Simulation summary

NbOsSn in No. 216 was studied in r2SCAN meta-GGA, where its cell volume V equals 241.2 Å³ and its number of atoms in the cell equals 12.
Within r2SCAN+rVV10, PNTe in No. 64 is found to have a cell volume V of 509.3 Å³, a number of atoms in the cell of 24 and a volume per atom of 21.22 Å³.
Within DFT-LDA, NbWS₄ in No. 10 is found to have a cell volume V (Z = 1) of 105.2 Å³ and a volume per atom of 17.54 Å³.
Mg2BeSi3N6 in Pna21 was studied in r2SCAN meta-GGA, where its cell volume V (48 atoms) equals 471.4 Å³.
Ga₂S₃ in No. 167 was studied in TM (remark: doubtful: the cell isn't fully relaxed), where its cell volume V (hexagonal axes) equals 539.6 Å³ and its number of atoms in the cell equals 30.
Within HSE12+SOC, MgLaAgSi₂ in No. 119 is found to have a cell volume V of 203.5 Å³, a number of atoms in the cell of 10 and a volume per atom of 20.35 Å³.
Within r2SCAN+U, Li₃MnSb₄O₁₂ in No. 1 is found to have a cell volume V (Z = 1) of 219.4 Å³.
NbNiPt in No. 15 was studied in PET-MAD-S 1.6 (machine-learned potential), where its cell volume V (12 atoms) equals 172.5 Å³ and its volume per atom equals 14.38 Å³.
Cd₃ZnSe₄ in No. 121 was studied in r2SCAN+rVV10, where its cell volume V equals 428.2 Å³, its number of formula units Z equals 2 and its volume per atom equals 26.76 Å³.
Within rev-vdW-DF2, Ga₂AlBN₄ in No. 111 is found to have a cell volume V (8 atoms) of 77.60 Å³ and a volume per atom of 9.700 Å³.
Ba₆Pd in No. 11 was studied in r2SCAN meta-GGA, where its cell volume V equals 798.4 Å³ and its number of formula units Z equals 2.
Within PET-OMAD-S (machine-learned potential), NbSi7C4Ge4 in P3m1 is found to have a cell volume V of 233.7 Å³ and a number of formula units Z of 1.
TiRuGe in No. 62 was studied in r2SCAN meta-GGA, where its cell volume V equals 181.8 Å³ and its number of atoms in the cell equals 12.
Ca₈N₄Se in No. 216 was studied in HSE06 hybrid DFT, where its cell volume V (Z = 4) equals 1199 Å³.
CoPtCuAl₆ in No. 99 was studied in r2SCAN meta-GGA, where its cell volume V (9 atoms) equals 144.1 Å³ and its volume per atom equals 16.02 Å³.
Within PET-OMat-S (machine-learned potential), CoNi₃ in No. 139 is found to have a cell volume V (8 atoms) of 86.19 Å³.
RbB4N4 in P-6m2 was studied in r2SCAN+rVV10, where its cell volume V equals 485.5 Å³, its number of formula units Z equals 3 and its volume per atom equals 17.98 Å³.
Within PET-OMat-S (machine-learned potential), In₃AlBi₄ in No. 160 is found to have a cell volume V (hexagonal axes) of 926.4 Å³, a number of formula units Z of 3 and a volume per atom of 38.60 Å³.
Within r2SCAN meta-GGA, TiSbTe in No. 71 is found to have a cell volume V of 279.9 Å³ and a number of formula units Z of 4.
hexagonal close-packed Li was studied in r2SCAN meta-GGA, where its cell volume V (2 atoms) equals 41.39 Å³.
Within r2SCAN+rVV10, Pt₃Te₄ in No. 164 is found to have a cell volume V (7 atoms) of 172.8 Å³.
Within r2SCAN meta-GGA, Y₃GaS₆ in No. 36 is found to have a cell volume V (Z = 4) of 916.8 Å³ and a volume per atom of 22.92 Å³.
Within MACE-MPA-0 (machine-learned potential), Mn₃FeAl₄ in No. 123 is found to have a cell volume V (Z = 1) of 103.4 Å³.
Ba₂GaTaO₆ in No. 225 was studied in mBEEF, where its cell volume V equals 526.8 Å³ and its number of atoms in the cell equals 40.
CuAu-ordered AlGaAs₂ in No. 115 was studied in SCAN, where its cell volume V (4 atoms) equals 91.31 Å³.
Within r2SCAN meta-GGA, Cu5Si2 in P-42c is found to have a cell volume V (28 atoms) of 343.8 Å³ and a volume per atom of 12.28 Å³.
Lu₂Pt₂O₇ in No. 227 was studied in r2SCANh, where its cell volume V (Z = 8) equals 1017 Å³.
NaCl-type SnSe was studied in DFT (PBEsol), where its cell volume V (Z = 4) equals 210.1 Å³.
Within HSE06 hybrid DFT, NiGeTeO6 in P312 is found to have a cell volume V of 95.22 Å³, a number of atoms in the cell of 9 and a volume per atom of 10.58 Å³.
Within r2SCAN meta-GGA, Zr₇Pd₁₃ in No. 123 is found to have a cell volume V (Z = 1) of 346.6 Å³ and a volume per atom of 17.33 Å³.
fcc Pd was studied in BLYP, where its cell volume V equals 65.44 Å³ and its number of atoms in the cell equals 4.
Within r2SCAN meta-GGA, Ba₂Cu₂PuS₅ in No. 12 is found to have a cell volume V (20 atoms) of 466.0 Å³ and a volume per atom of 23.30 Å³.